{"formula": "hexagonal antiperovskite Ba3SbN", "xc": "r2SCAN+rVV10", "volume per atom [Å³/atom]": 32.5}
{"formula": "PuOsB2", "sg": "Pnma", "xc": "r2SCAN", "Pu 6d PDOS at E_F (states/eV/Pu atom)": 0.26, "Pu 5f PDOS at E_F (states/eV/Pu atom)": 0.93, "Os 5d PDOS at E_F (states/eV/Os atom)": 0.30, "B 2p PDOS at E_F (states/eV/B atom)": 0.075}
{"formula": "La4RhInGe4", "sg": "C2/m", "xc": "r2SCAN", "mean La Bader volume [Å^3]": 23.7, "mean Rh Bader volume [Å^3]": 21.7, "mean In Bader volume [Å^3]": 30.4, "mean Ge Bader volume [Å^3]": 25.4}
{"formula": "tetragonal Er2Ge2O7", "case": "O self-interstitial, in the growth that favours it most", "xc": "r2SCAN with HSE06 band edges", "remark": "further charges may be stable", "defect formation energy ΔH_D,q (q = +2, E_F = E_V) [eV]": 1.09, "defect formation energy ΔH_D,q (q = +1, E_F = E_V) [eV]": 1.64, "defect formation energy ΔH_D,q (q = 0, E_F = E_V) [eV]": 2.68, "defect formation energy ΔH_D,q (q = -1, E_F = E_V) [eV]": 5.30, "defect formation energy ΔH_D,q (q = -2, E_F = E_V) [eV]": 7.99}
{"formula": "(11-20) Ti2Cr2C3N surface", "sg": "R-3m", "case": "4.4 Å film", "xc": "r2SCAN+rVV10", "density of states within about 0.2 eV of the Fermi energy [states/eV per atom]": 0.636}
{"formula": "V8CrTa", "sg": "C2/m", "xc": "MACE-MPA-0 (machine-learned potential)", "bulk modulus B_0 [GPa]": 187}
{"formula": "Y2WO6", "sg": "P42/mnm", "xc": "r2SCAN", "hole effective mass in the ab plane [m_0]": 2.5, "effective mass of holes in the c direction [m_0]": 2.3}
{"formula": "baryte (BaSO4)", "case": "N on the O site, site 4c at 0.41 0.25 0.89", "xc": "HSE06", "(0/1-) level relative to the valence band maximum [eV]": 2.95, "(0/1-) level's depth below the conduction band minimum [eV]": 5.17}
{"formula": "C5H3N3O5", "sg": "Pna21", "xc": "r2SCAN+rVV10 shifted to the HSE06 gap", "refractive index n along [100] at λ = 589 nm": 1.94, "RI at 589 nm (along b)": 2.03, "refractive index along the c axis at 589 nm": 2.12}
{"formula": "Sc3ZrRu2", "sg": "P4/mmm", "xc": "r2SCAN", "3d orbital population per Sc atom (occupied states)": 1.8, "scandium 3d band centre (filled states only, Fermi level at zero) [eV]": -1.75, "4d orbital population per Zr atom (occupied states)": 3.2, "zirconium 4d band centre (filled states only, Fermi level at zero) [eV]": -0.96, "4d orbital population per Ru atom (occupied states)": 7.6, "ruthenium 4d band centre (filled states only, Fermi level at zero) [eV]": -1.90}
{"formula": "BiSbSTe2", "sg": "Cm", "xc": "PET-OMat-S (machine-learned potential)", "remark": "doubtful: it relaxed to a cell whose proportions differ from the given one's by over 8%", "volume per atom [Å³/atom]": 32.5}
{"formula": "zinc-blende CdSe", "sg": "F-43m", "case": "In on the Cd site, in the growth that favours it most", "xc": "r2SCAN+rVV10 with HSE06 band edges", "remark": "further charges may be stable", "defect formation energy at mid-gap [eV]": -0.48}
{"formula": "In0.6875Ga0.3125As/In0.75Al0.25As0.75Sb0.25 on In0.75Al0.25As(001)", "xc": "HSE06 + spin-orbit coupling", "conduction band offset of the second layer with respect to the first layer [eV]": 0.353, "valence band offset of the first layer with respect to the second layer [eV]": -0.185, "theoretical E_g(first layer) [eV]": 0.405, "theoretical E_g(second layer) [eV]": 0.572}
{"formula": "Ba3TeO6", "sg": "R-3", "case": "at 600 K", "xc": "r2SCAN", "third-order force as a percentage of the second-order force for classical thermal displacements": 21, "four-phonon percentage of the total scattering rate of heat-carrying phonons": 10, "Wigner coherence term as a percentage of total κ_L": 23}
{"formula": "ScPd4Pt", "sg": "Cmmm", "xc": "r2SCAN", "theoretical E_gap with SO coupling [eV]": 0.00}
{"formula": "AlN", "sg": "F-43m", "xc": "LDA", "theoretical band gap E_g [eV]": 3.27, "expt.": "band gap 5.34 eV (zincblende)"}
{"formula": "Na2K2ZnBi2", "sg": "R-3m", "xc": "PET-OMat-S (machine-learned potential)", "remark": "without LO-TO splitting", "highest optical phonon frequency at Γ [cm⁻¹]": 246}
{"formula": "Ta2Mo2Si2BC5", "sg": "Cm", "case": "close pair", "xc": "PBEsol", "density of states within about 0.4 eV of the Fermi energy [states/eV per atom]": 0.485}
{"formula": "Sr3Ga2N4", "sg": "Pnna", "xc": "r2SCAN", "d_NN(Ga–N) [angstrom]": 1.96, "d_NN(Sr–N) [angstrom]": 2.49}
{"formula": "Co5Ga4Ge", "sg": "P4/mmm", "xc": "r2SCAN", "4s orbital population per Ge atom (occupied states)": 1.3, "germanium 4s band centre (filled states only, Fermi level at zero) [eV]": -9.96, "4p orbital population per Ge atom (occupied states)": 2.9, "germanium 4p band centre (filled states only, Fermi level at zero) [eV]": -5.17}
{"formula": "Rb3Ce3PaTe8", "sg": "R-3m", "xc": "r2SCAN+rVV10", "ΔE_f [eV per atom]": -1.52}
{"formula": "V3GaO8", "sg": "Cm", "case": "-2.4% uniaxial strain along [010]", "xc": "SevenNet-l3i5 (machine-learned potential)", "min. optical phonon freq. at Γ (imag. as negative) [cm⁻¹]": 67.59}
{"formula": "Au2CrO2", "sg": "P-3m1", "case": "-0.5% biaxial strain in the (0001) plane", "xc": "PBEsol+DMFT", "largest long-lived d-shell local moment in the paramagnetic state [Bohr magnetons]": 2.823, "maximum equal-time d-shell moment [Bohr magnetons]": 3.002}
{"formula": "Ir2P(111)/Be2C(111) interface", "xc": "r2SCAN+rVV10", "remark": "this method failed a lab check: work of separation", "interfacial work of separation [J/m^2]": 1.81}